Simulation summary

According to r2SCAN+rVV10 with HSE06 band edges, a H monovacancy (VH) in orthorhombic KF·2H2O (space group Pmc21) (site 2b at 0.5 0.27 0.71, in the growth that favours it most) has an E_f(q = 0, E_F = E_VBM) of 2.12 eV and an E_f(q = -1, E_F = E_VBM) of 5.51 eV. At the r2SCAN+rVV10 with HSE06 band edges level, interstitial H in CsOH·3H2O (space group P21/c) (in the growth that favours it most) shows an E_f(q = +1, E_F = E_VBM) of -2.81 eV and an E_f(q = -1, E_F = E_VBM) of 6.08 eV. According to r2SCAN+rVV10 with HSE06 band edges, a Sb dopant on a Se site (SbSe) in monoclinic barium hexaselenohypodiphosphate (space group P21/c) (site 4e at 0.33 0.52 0.26, in the growth that favours it most) has an E_f(q = +3, E_F = E_VBM) of 0.02 eV, an E_f(q = +2, E_F = E_VBM) of 0.33 eV, an E_f(q = +1, E_F = E_VBM) of 0.72 eV, an E_f(q = 0, E_F = E_VBM) of 1.73 eV and an E_f(q = -1, E_F = E_VBM) of 3.13 eV. According to r2SCAN+rVV10 with HSE06 band edges, a S monovacancy (VS) in tetragonal Cd3Hg2SeS4 (space group I-4m2) (site 4f at 0 0.5 0.65, in the growth that favours it most) (remark: further charges may be stable) has an E_f(q = +2, E_F = E_VBM) of 0.27 eV and an E_f(q = 0, E_F = E_VBM) of 1.16 eV. At the r2SCAN with HSE06 band edges level, interstitial Cu in LiCuCO3 (space group P21/c) (in the growth that favours it most) (remark: further charges may be stable) shows an E_f(q = +1, E_F = E_VBM) of 1.48 eV, an E_f(q = 0, E_F = E_VBM) of 3.65 eV and an E_f(q = -1, E_F = E_VBM) of 5.08 eV. According to r2SCAN with HSE06 band edges, C on O's site in Mg2Pt3O8 (space group C2/m) (site 4i at 0.1 0 0.36, in equilibrium with the phases into which the crystal would decompose) (remark: further charges may be stable) has an E_f(q = 0, E_F = E_VBM) of 7.46 eV, an E_f(q = -1, E_F = E_VBM) of 9.50 eV and an E_f(q = -2, E_F = E_VBM) of 12.54 eV. At the r2SCAN with HSE06 band edges level, a Zr dopant on a Sc site (ZrSc) in trigonal ScY2N3 (space group P-3m1) (in the growth that favours it most) (remark: further charges may be stable; Its formation energy is below zero at every Fermi level, so either the crystal takes up this defect in bulk, or a competing phase that would limit it isn't listed) shows an E_f(q = +1, E_F = E_VBM) of -1.61 eV and an E_f(q = 0, E_F = E_VBM) of -0.62 eV. According to r2SCAN+rVV10 with HSE06 band edges, a Mg dopant on an Al site (MgAl) in monoclinic Al2Cu2Te3Se (space group C2) (in the growth that favours it most) has an E_f(q = 0, E_F = E_VBM) of 1.19 eV and an E_f(q = -1, E_F = E_VBM) of 1.25 eV. At the r2SCAN with HSE06 band edges level, a Cu monovacancy (VCu) in tetragonal GaInCu2S4 (space group I-4) (site 2a at 0 0 0, in the growth that favours it most) shows an E_f(q = 0, E_F = E_VBM) of 0.81 eV and an E_f(q = -1, E_F = E_VBM) of 0.89 eV. At the r2SCAN with HSE06 band edges level, interstitial Al in Ba3AlF9 (space group Pnma) (in the growth that favours it most) (remark: further charges may be stable) shows an E_f(q = -3, E_F = E_VBM) of 26.37 eV. At the r2SCAN+rVV10 with HSE06 band edges level, a Se monovacancy (VSe) in orthorhombic AuYSrSe3 (space group Pnma) (site 4c at 0.24 0.25 0.34, in the growth that favours it most) (remark: further charges may be stable) shows an E_f(q = +2, E_F = E_VBM) of 1.75 eV, an E_f(q = 0, E_F = E_VBM) of 1.32 eV, an E_f(q = -1, E_F = E_VBM) of 3.05 eV and an E_f(q = -2, E_F = E_VBM) of 4.67 eV. At the r2SCAN with HSE06 band edges level, a N self-interstitial (N_i) in monoclinic Al7BN8 (space group Cm) (in the growth that favours it most) (remark: further charges may be stable) shows an E_f(q = -3, E_F = E_VBM) of 13.53 eV. According to r2SCAN+rVV10 with HSE06 band edges, N on O's site in C15H10CdO6 (space group P2/c) (site 4g at 0.07 0.16 0.97, in equilibrium with the phases into which the crystal would decompose) has an E_f(q = +1, E_F = E_VBM) of 3.18 eV, an E_f(q = 0, E_F = E_VBM) of 2.63 eV and an E_f(q = -1, E_F = E_VBM) of 4.37 eV. At the r2SCAN with HSE06 band edges level, a Sb dopant on a Ge site (SbGe) in monoclinic Mg3CaGeN4 (space group Cm) (in equilibrium with the phases into which the crystal would decompose) shows an E_f(q = +1, E_F = E_VBM) of 0.99 eV. At the r2SCAN with HSE06 band edges level, H in an interstitial position (H_i) in monoclinic Sr3B6O11F2 (space group P21) (in the growth that favours it most) shows an E_f(q = +1, E_F = E_VBM) of -1.94 eV and an E_f(q = -1, E_F = E_VBM) of 5.61 eV. According to r2SCAN with HSE06 band edges, interstitial Ta in LiTaO3 (space group Pnma) (in the growth that favours it most) (remark: From another starting structure this defect rearranged the whole cell, so a lower form exists, its energies are upper limits, and its levels may be wrong) has an E_f(q = +2, E_F = E_VBM) of -3.79 eV and an E_f(q = +1, E_F = E_VBM) of -0.36 eV.